{"formula": "monoclinic Ga₂Ca₃P₄", "sg": "C2/c, #15", "xc": "the study of doping limits (r2SCAN+rVV10, against HSE06's band edges)", "n-type doping limit below the conduction-band bottom [eV]": 0.23, "p-type doping limit above the valence-band top [eV]": -0.38}